Computed values

According to r²SCAN, Sc2NiIrAl4 (Amm2, No. 38) has a field gradient Vzz (Ni) of 1.79 ×10²¹ V/m², a field gradient's asymmetry (Ni) of 0.93, a quadrupole coupling size (Ni) of 7.02 MHz and a highest NQR line (Ni) of 3.99 MHz.
At the r²SCAN+rVV10 level, NaMgScCl6 (P-31c) shows a field gradient Vzz (Cl) of -5.95 ×10²¹ V/m², a field gradient's asymmetry (Cl) of 0.31, a quadrupole coupling size (Cl) of 11.8 MHz and a highest NQR line (Cl) of 5.97 MHz.
According to r²SCAN+rVV10, C12H17NO7 (C2) has a field gradient Vzz (N) of -8.65 ×10²¹ V/m², a field gradient's asymmetry (N) of 0.31, a quadrupole coupling size (N) of 4.28 MHz and a highest NQR line (N) of 3.54 MHz.
According to r²SCAN, orthorhombic Ti<sub>3</sub>WMo<sub>2</sub>B<sub>4</sub> (Amm2, No. 38) has a field gradient Vzz (W) of -6.08 ×10²¹ V/m², a field gradient's asymmetry (W) of 0.60, a field gradient Vzz (Mo) of -3.54 ×10²¹ V/m², a field gradient's asymmetry (Mo) of 0.13, a quadrupole coupling size (Mo) of 1.88 MHz and a highest NQR line (Mo) of 0.563 MHz.
At the r²SCAN level, cubic NbO (Pm-3m, No. 221) shows a field gradient Vzz (Nb) of -11.5 ×10²¹ V/m², a field gradient's asymmetry (Nb) of 0.00, a quadrupole coupling size (Nb) of 88.8 MHz, a highest NQR line (Nb) of 14.8 MHz, a field gradient Vzz (O) of -1.61 ×10²¹ V/m² and a field gradient's asymmetry (O) of 0.00.
At the r²SCAN+rVV10 level, KPI3 (P-1) shows a field gradient Vzz (K) of 0.52 ×10²¹ V/m², a field gradient's asymmetry (K) of 0.95, a quadrupole coupling size (K) of 0.757 MHz, a highest NQR line (K) of 0.431 MHz, a field gradient Vzz (P) of -10.5 ×10²¹ V/m² and a field gradient's asymmetry (P) of 0.35.
According to r²SCAN, orthorhombic ZrFeAs (Pnma, No. 62) has a field gradient Vzz (Zr) of -2.38 ×10²¹ V/m², a field gradient's asymmetry (Zr) of 0.13, a quadrupole coupling size (Zr) of 10.1 MHz, a highest NQR line (Zr) of 3.03 MHz, a field gradient Vzz (Fe) of -1.69 ×10²¹ V/m² and a field gradient's asymmetry (Fe) of 0.92.
According to r²SCAN, tetragonal LaHfTaIr<sub>2</sub> (I-4m2, No. 119) has a field gradient Vzz (La) of 7.04 ×10²¹ V/m², a field gradient's asymmetry (La) of 0.00, a quadrupole coupling size (La) of 35.0 MHz, a highest NQR line (La) of 7.51 MHz and a field gradient's asymmetry (Hf) of 0.00.
At the r²SCAN+rVV10 level, tetragonal AgGaTe<sub>2</sub> (P-4m2, No. 115) shows a field gradient Vzz (Ag) of -4.01 ×10²¹ V/m², a field gradient's asymmetry (Ag) of 0.00, a field gradient Vzz (Ga) of 0.84 ×10²¹ V/m², a field gradient's asymmetry (Ga) of 0.00, a quadrupole coupling size (Ga) of 3.49 MHz and a highest NQR line (Ga) of 1.75 MHz.
According to r²SCAN+rVV10, Tl4PoCl2 (I-42d) has a field gradient Vzz (Tl) of -14.1 ×10²¹ V/m², a field gradient's asymmetry (Tl) of 0.83, a field gradient Vzz (Po) of -4.88 ×10²¹ V/m², a field gradient's asymmetry (Po) of 0.00, a field gradient Vzz (Cl) of -1.02 ×10²¹ V/m² and a field gradient's asymmetry (Cl) of 0.91.
According to r²SCAN, monoclinic Rh<sub>2</sub>Cm<sub>5</sub>O<sub>12</sub> (C2/m, No. 12) has a field gradient Vzz (Rh) of 5.73 ×10²¹ V/m² and a field gradient's asymmetry (Rh) of 0.34.
According to r²SCAN+rVV10, FrGdS2 (R-3m) has a field gradient Vzz (Fr) of -43.5 ×10²¹ V/m², a field gradient's asymmetry (Fr) of 0.00, a field gradient Vzz (Gd) of 5.89 ×10²¹ V/m², a field gradient's asymmetry (Gd) of 0.01, a quadrupole coupling size (Gd) of 181 MHz and a highest NQR line (Gd) of 90.4 MHz.
At the r²SCAN+rVV10 level, cubic Cs<sub>2</sub>LiCmAt<sub>6</sub> (Fm-3m, No. 225) shows a field gradient Vzz (Cs) of 0.00 ×10²¹ V/m², a field gradient Vzz (Li) of 0.00 ×10²¹ V/m², a field gradient Vzz (At) of 31.6 ×10²¹ V/m² and a field gradient's asymmetry (At) of 0.00.
At the r²SCAN level, TlInS<sub>2</sub>-III shows a field gradient Vzz (S) of -1.18 ×10²¹ V/m², a field gradient's asymmetry (S) of 0.00, a quadrupole coupling size (S) of 1.98 MHz and a highest NQR line (S) of 0.990 MHz.
At the r²SCAN level, Ta2O5 (Pbam) shows a field gradient Vzz (Ta) of 28.8 ×10²¹ V/m², a field gradient's asymmetry (Ta) of 0.10, a quadrupole coupling size (Ta) of 2204 MHz and a highest NQR line (Ta) of 472 MHz.
According to r²SCAN+U, orthorhombic MgVF<sub>4</sub> (Cmmm, No. 65) has a field gradient Vzz (Mg) of 0.90 ×10²¹ V/m², a field gradient's asymmetry (Mg) of 0.04, a quadrupole coupling size (Mg) of 4.34 MHz, a highest NQR line (Mg) of 1.30 MHz, a field gradient Vzz (V) of -0.63 ×10²¹ V/m² and a field gradient's asymmetry (V) of 0.72.
According to r²SCAN+rVV10, monoclinic KV<sub>5</sub>Te<sub>8</sub> (C2/m, No. 12) has a field gradient Vzz (K) of 1.16 ×10²¹ V/m², a field gradient's asymmetry (K) of 0.14, a quadrupole coupling size (K) of 1.70 MHz and a highest NQR line (K) of 0.851 MHz.
At the r²SCAN+rVV10 level, TlScGeBr6 (P312) shows a field gradient Vzz (Ge) of -0.096 ×10²¹ V/m², a field gradient's asymmetry (Ge) of 0.00, a quadrupole coupling size (Ge) of 0.453 MHz, a highest NQR line (Ge) of 0.076 MHz, a field gradient Vzz (Br) of -15.0 ×10²¹ V/m² and a field gradient's asymmetry (Br) of 0.32.
According to r²SCAN, orthorhombic LaRhZn<sub>2</sub> (Cmcm, No. 63) has a field gradient Vzz (Zn) of 2.70 ×10²¹ V/m², a field gradient's asymmetry (Zn) of 0.36, a quadrupole coupling size (Zn) of 7.98 MHz and a highest NQR line (Zn) of 2.33 MHz.
At the r²SCAN+rVV10 level, PaO2Br (Cmcm) shows a field gradient Vzz (Pa) of 35.8 ×10²¹ V/m², a field gradient's asymmetry (Pa) of 0.19, a field gradient Vzz (Br) of -10.9 ×10²¹ V/m², a field gradient's asymmetry (Br) of 0.29, a quadrupole coupling size (Br) of 81.5 MHz and a highest NQR line (Br) of 41.3 MHz.
At the r²SCAN level, orthorhombic Ac<sub>2</sub>AgAu<sub>3</sub> (Pmm2, No. 25) shows a field gradient Vzz (Ag) of 13.6 ×10²¹ V/m² and a field gradient's asymmetry (Ag) of 0.04.
At the r²SCAN level, rhombohedral Sr<sub>3</sub>TbRhO<sub>6</sub> (R-3c, No. 167) shows a field gradient Vzz (O) of 8.11 ×10²¹ V/m², a field gradient's asymmetry (O) of 0.18, a quadrupole coupling size (O) of 5.02 MHz and a highest NQR line (O) of 1.50 MHz.
According to r²SCAN, orthorhombic Mn<sub>5</sub>Ru<sub>6</sub>Ge (Cmmm, No. 65) has a field gradient Vzz (Ge) of -0.65 ×10²¹ V/m², a field gradient's asymmetry (Ge) of 0.14, a quadrupole coupling size (Ge) of 3.06 MHz and a highest NQR line (Ge) of 0.510 MHz.
At the r²SCAN level, hexagonal YAuGe (P6<sub>3</sub>mc, No. 186) shows a field gradient Vzz (Y) of 0.17 ×10²¹ V/m², a field gradient's asymmetry (Y) of 0.00, a field gradient Vzz (Ge) of 3.21 ×10²¹ V/m², a field gradient's asymmetry (Ge) of 0.00, a quadrupole coupling size (Ge) of 15.2 MHz and a highest NQR line (Ge) of 2.53 MHz.
At the r²SCAN level, rhombohedral Y<sub>6</sub>ZrO<sub>12</sub> (R-3, No. 148) shows a field gradient Vzz (Y) of 4.99 ×10²¹ V/m², a field gradient's asymmetry (Y) of 0.80, a field gradient Vzz (Zr) of 14.3 ×10²¹ V/m², a field gradient's asymmetry (Zr) of 0.22, a quadrupole coupling size (Zr) of 61.0 MHz and a highest NQR line (Zr) of 18.1 MHz.
According to r²SCAN, tetragonal La<sub>2</sub>CdO<sub>2</sub>S<sub>2</sub> (P4<sub>2</sub>/nmc, No. 137) has a field gradient Vzz (La) of 8.64 ×10²¹ V/m², a field gradient's asymmetry (La) of 0.07, a quadrupole coupling size (La) of 43.0 MHz, a highest NQR line (La) of 9.22 MHz, a field gradient Vzz (Cd) of -2.47 ×10²¹ V/m² and a field gradient's asymmetry (Cd) of 0.00.
At the r²SCAN level, Ca4RhIn (C2/c) shows a field gradient Vzz (Rh) of -13.8 ×10²¹ V/m², a field gradient's asymmetry (Rh) of 0.16, a field gradient Vzz (In) of -6.98 ×10²¹ V/m², a field gradient's asymmetry (In) of 0.77, a quadrupole coupling size (In) of 130 MHz and a highest NQR line (In) of 20.6 MHz.
At the r²SCAN level, trigonal SrCaPd<sub>2</sub>Ga<sub>2</sub> (P-3m1, No. 164) shows a field gradient Vzz (Ga) of 12.1 ×10²¹ V/m², a field gradient's asymmetry (Ga) of 0.00, a quadrupole coupling size (Ga) of 49.9 MHz and a highest NQR line (Ga) of 25.0 MHz.
According to r²SCAN+rVV10, tetragonal SrAc<sub>2</sub>Se<sub>4</sub> (I-42d, No. 122) has a field gradient Vzz (Se) of -3.45 ×10²¹ V/m² and a field gradient's asymmetry (Se) of 0.69.
At the r²SCAN+rVV10 level, monoclinic K<sub>5</sub>EuTaP<sub>4</sub> (Cc, No. 9) shows a field gradient Vzz (Eu) of -13.2 ×10²¹ V/m², a field gradient's asymmetry (Eu) of 0.48, a quadrupole coupling size (Eu) of 289 MHz, a highest NQR line (Eu) of 83.2 MHz, a field gradient Vzz (Ta) of 4.50 ×10²¹ V/m² and a field gradient's asymmetry (Ta) of 0.85.
According to r²SCAN+rVV10, monoclinic NaRaTaSe<sub>4</sub> (P2<sub>1</sub>/m, No. 11) has a field gradient Vzz (Na) of 0.41 ×10²¹ V/m², a field gradient's asymmetry (Na) of 0.62, a quadrupole coupling size (Na) of 1.02 MHz, a highest NQR line (Na) of 0.542 MHz, a field gradient Vzz (Ra) of -12.6 ×10²¹ V/m² and a field gradient's asymmetry (Ra) of 0.01.
At the r²SCAN level, tetragonal FePt<sub>5</sub>P (P4/mmm, No. 123) shows a field gradient Vzz (Fe) of -0.95 ×10²¹ V/m², a field gradient's asymmetry (Fe) of 0.75, a field gradient Vzz (P) of 1.23 ×10²¹ V/m² and a field gradient's asymmetry (P) of 0.09.